HSE run on β-Ga2O3 (C2/m), Al on Ga's site next to interstitial Li (remark: shallow levels aren't counted) finished: equilibrium charge state over the whole gap = 1 e
HSE run on zincblende zinc telluride, P dopant on a Te site (remark: shallow levels aren't counted) finished: equilibrium charge state over the whole gap = -1 e
HSE run on diamond-cubic Ge (Fd-3m), P on Ge's site next to interstitial H (remark: shallow levels aren't counted) finished: equilibrium charge state over the whole gap = 0 e
HSE run on diamond cubic Si (Fd-3m), N on Si's site next to N on Si's site (remark: shallow levels aren't counted) finished: equilibrium charge state over the whole gap = 0 e
HSE run on zinc-blende GaP (F-43m), S on P's site next to Zn on Ga's site (remark: shallow levels aren't counted) finished: equilibrium charge state over the whole gap = 0 e
HSE run on cubic cadmium(II) telluride, Ga–Na defect pair (Ga_Cd–Na_Cd) (remark: shallow levels aren't counted) finished: equilibrium charge state over the whole gap = 0 e